At the GFN1-xTB (tight binding) level, tetragonal Si₅C (No. 119) shows a volume of the conventional unit cell of 214.3 Å³ and a number of formula units Z of 2.
At the PET-OMAD-S (machine-learned potential) level, hexagonal NbMoN₂ (No. 187) shows a volume of the conventional unit cell (4 atoms) of 41.05 Å³ and a volume per atom of 10.26 Å³.
According to r2SCAN, tetragonal SrNiRuAs₂ (No. 129) has a cell volume (10 atoms) of 191.2 Å³.
At the r2SCAN level, trigonal SrGeSi₄ (No. 164) shows a cell volume V of 268.1 Å³, a number of atoms in the cell of 12 and a volume per atom of 22.34 Å³.
According to r2SCAN, monoclinic BaZnTi₂O₆ (No. 15) has a conventional cell volume of 616.8 Å³ and a number of atoms in the cell of 40.
According to PBEsol+D3(BJ), monoclinic ordered BeBr₁.₅I₀.₅ (No. 8) has a unit cell volume of 316.2 Å³ and a number of atoms in the cell of 12.
According to r2SCAN+U, cubic LaCu₃Co₄O₁₂ (No. 204) has a cell volume (Z = 2) of 369.6 Å³.
At the r2SCAN+U level, monoclinic Cs₂Cu₂NiF₆ (No. 12) shows a unit cell volume of 365.2 Å³, a number of atoms in the cell of 22 and a volume per atom of 16.60 Å³.
At the r2SCAN level, tetragonal Ba₅Sb₂O₂ (No. 123) shows a volume of the conventional unit cell of 303.3 Å³ and a number of formula units Z of 1.
According to optB88-vdW, monoclinic K₂CAs₂ (No. 12) has a unit cell volume (10 atoms) of 306.1 Å³.
At the MACE-MPA-0 (machine-learned potential) level, trigonal GeSiC₂ (No. 156) (remark: doubtful: it relaxed to a cell whose proportions differ from the given one's by over 8%) shows a cell volume V of 140.3 Å³ and a number of formula units Z of 3.
According to vdW-DF-cx, TiSnS4 (P2/m) has a volume of the conventional unit cell (Z = 1) of 125.0 Å³.